Zr10Ga3Bi3 (P-62m) by r2SCAN => energy above the hull (EAH) 46 meV atom⁻¹, crystal binding energy relative to isolated atoms 5.04 eV/atom, N(EF) 0.52 per eV per atom, unrenormalized Sommerfeld coefficient γ0 19.7 mJ/(mol K²), density ρ 8.24 g/cm3, ΔHf (incl. SOC) -0.509 eV/atom